Calculated properties

With DFT-HSE06, we obtain for the (10-2) surface of K2AgF4 (P21/c) (ending in K over F and F, from the bulk band edges) a surface electron affinity of 3.47 eV.
With DFT-HSE06, we obtain for the (010) surface of V2SiO4 (Pnma) (ending in half a plane of V over O, from the bulk band edges) a surface electron affinity of 1.18 eV.